Simulation summary

monoclinic RbSeO2Cl [P2_1/m, monoclinic]; DFT-r2SCAN; NN Se–O separation: 1.64 angstrom; NN Se–Cl separation: 2.54 angstrom; NN Rb–O separation: 3.02 angstrom
rutile NiF2 [P42/mnm]; r2SCAN+U; NN Ni–F separation: 2.00 angstrom
orthorhombic NaVP2S6 [Fdd2, orthorhombic]; DFT-r2SCAN; NN P–S separation: 2.02 angstrom; NN V–S separation: 2.43 angstrom; NN Na–S separation: 2.92 angstrom
tetragonal Sr8AuP5 [I-4, tetragonal]; r2SCAN+rVV10; NN Sr–P separation: 3.00 angstrom; NN Sr–Au separation: 3.21 angstrom
hexagonal Ho6MnBi2 [P-62m, hexagonal]; r2SCAN+rVV10; NN Ho–Mn separation: 2.90 angstrom; NN Ho–Bi separation: 3.18 angstrom
orthorhombic TiCoSi [Pnma, orthorhombic]; DFT-r2SCAN; NN Co–Si separation: 2.27 angstrom; NN Ti–Si separation: 2.61 angstrom
rhombohedral KAg2AsCl6 [R3, rhombohedral]; r2SCAN+rVV10; NN As–Cl separation: 2.41 angstrom; NN Ag–Cl separation: 2.58 angstrom; NN K–Cl separation: 3.03 angstrom
tetragonal CaMnNiGe2 [I-4m2, tetragonal]; DFT-r2SCAN; NN Mn–Ge separation: 2.45 angstrom; NN Ni–Ge separation: 2.45 angstrom; NN Ca–Ge separation: 3.12 angstrom
La8O5N3 [R-3m]; DFT-r2SCAN; NN La–N separation: 2.58 angstrom; NN La–O separation: 2.60 angstrom
tetragonal Y2Rh3PtGa4 [P-4m2, tetragonal]; DFT-r2SCAN; NN Rh–Ga separation: 2.42 angstrom; NN Pt–Ga separation: 2.49 angstrom; NN Y–Ga separation: 3.17 angstrom
orthorhombic sodium gallium hydride [Cmcm, orthorhombic]; DFT-r2SCAN; NN Ga–H separation: 1.58 angstrom; NN Na–H separation: 2.27 angstrom
Zr2TaAl2 [P4/mbm]; DFT-r2SCAN; NN Al–Al separation: 2.56 angstrom; NN Zr–Al separation: 2.75 angstrom; NN Ta–Al separation: 2.85 angstrom
Rb3K2TlF6 [C2/m]; DFT-r2SCAN; NN K–F separation: 2.69 angstrom; NN Rb–F separation: 2.76 angstrom; NN Tl–F separation: 2.77 angstrom
MnSbTe [P3m1]; r2SCAN+rVV10; NN Mn–Te separation: 2.69 angstrom; NN Mn–Sb separation: 2.71 angstrom
orthorhombic YMnGe2 [Cmmm, orthorhombic]; DFT-r2SCAN; NN Ge–Ge separation: 2.45 angstrom; NN Mn–Ge separation: 2.55 angstrom; NN Y–Ge separation: 2.82 angstrom
orthorhombic Au3In2Bi [Cmcm, orthorhombic]; DFT-r2SCAN; NN Au–Au separation: 2.80 angstrom; NN Au–In separation: 2.83 angstrom; NN Au–Bi separation: 2.92 angstrom
La2NiAuN [P4/mmm]; DFT-r2SCAN; NN Ni–N separation: 1.85 angstrom; NN La–N separation: 2.62 angstrom; NN La–Au separation: 3.21 angstrom
Ca5MgBr12 [C2/m]; r2SCAN+rVV10; NN Mg–Br separation: 2.71 angstrom; NN Ca–Br separation: 2.87 angstrom
monoclinic molybdenum(VI) oxide [Pc, monoclinic]; DFT-r2SCAN; NN Mo–O separation: 1.75 angstrom
tetragonal Mn3Pd4Al [I4/mmm, tetragonal]; DFT-r2SCAN; NN Mn–Pd separation: 2.66 angstrom; NN Pd–Al separation: 2.66 angstrom
La3Ni7Si4 [C2/m]; DFT-r2SCAN; NN Ni–Si separation: 2.30 angstrom; NN La–Ni separation: 2.89 angstrom
monoclinic CeAu2Cl6 [C2/c, monoclinic]; r2SCAN+rVV10; NN Au–Cl separation: 2.30 angstrom; NN Ce–Cl separation: 2.52 angstrom
monoclinic C5NCl5 [Pc, monoclinic]; r2SCAN+rVV10; NN C–N separation: 1.32 angstrom; NN C–C separation: 1.40 angstrom; NN C–Cl separation: 1.70 angstrom
tetragonal TiPd2Al3 [P4/mmm, tetragonal]; DFT-r2SCAN; NN Pd–Al separation: 2.62 angstrom; NN Ti–Al separation: 2.81 angstrom